DFT results

| Compound | Symmetry | System | Method | Remark | CBM effective mass [m_0] | observed |
|---|---|---|---|---|---|---|
| Fe<sub>2</sub>HfF<sub>8</sub> | I-42m | - | r2SCAN+U | - | 5.00 | - |
| Cu<sub>6</sub>NbVTe<sub>8</sub> | P-42m | - | r2SCAN+rVV10 | - | 2.00 | - |
| IrTeI | P2<sub>1</sub>/m | - | r2SCAN+rVV10 | - | 0.42 | - |
| FrUBr<sub>6</sub> | R-3m | - | r2SCAN+U | - | 5.00 | - |
| CdAlAsTe | R3m | - | HSE12 | - | 0.12 | - |
| Cs3RbK2H6 | C2/m, monoclinic | - | r2SCAN+rVV10 | - | 0.52 | - |
| ReSe2Cl12 | Fdd2, orthorhombic | - | r2SCAN+rVV10 | - | 13.00 | - |
| SnGe<sub>3</sub>Se<sub>4</sub> | Pm | - | r2SCAN+rVV10 | - | 0.45 | - |
| C<sub>10</sub>H<sub>9</sub>BrN<sub>4</sub>OS | P-1 | - | r2SCAN+rVV10 | - | 9.30 | - |
| La<sub>3</sub>TiO<sub>4</sub>Cl<sub>5</sub> | Pnma | -2% biaxial strain in the (100) plane | r2SCAN+D3(BJ) | - | 2.25 | - |
| perovskite barium stannate | - | - | r2SCAN, without spin-orbit coupling, over all directions | - | 0.20 | BaSnO3 (cubic perovskite, Pm-3m): electron mass = 0.36 m_e (film, 7.6e+20 carriers per cm³, degenerate n-type, raised by nonparabolicity) |
| Cs<sub>2</sub>RbRhF<sub>6</sub> | R-3 | - | TASK | doubtful | 3.20 | - |
| SrN | C2/m | - | r²SCAN | - | 2.00 | - |
| K4LaCe3S8 | R-3m | - | r2SCAN+rVV10 | - | 4.00 | - |
| RbPrSiTe<sub>4</sub> | P2<sub>1</sub>/m | - | r2SCAN+rVV10 | - | 0.71 | - |
| CsRbHg<sub>3</sub>Sn<sub>2</sub>S<sub>8</sub> | P1 | - | r2SCAN+D3(BJ)-ATM | - | 0.32 | - |